DFT-r2SCAN predicts that Mg1 O9 Zr4 in C2/m has a stiffness coefficient c$_{46}$ of -7.9 GPa. r2SCAN+rVV10 gives Br5 Cs2 O1 Tc1 in I4mm a basal-plane hole effective mass of 1.9 m0. r2SCAN+rVV10 gives Sr2CaS3 in P-3m1 (at 600 K) a lattice heat conductivity of 3.9 W/m·K, an isotopically pure lattice thermal conductivity of 3.9 W/m·K, a phonon thermal conductivity κ$_{ph}$ in grains of size 100 nm of 2.8 W/m·K, a lattice thermal diffusivity (D$_{lat}$) of 2.5 mm²/s, an isochoric heat capacity per unit volume of 1.58 MJ/(m³ K) and an anharmonic phonon line width in % of frequency (heat-capacity-weighted average) of 2.4. DFT-r2SCAN gives Au1 Mo1 V2 in P4/nmm a DOS at the Fermi level (SOC included) of 0.71 per eV per atom.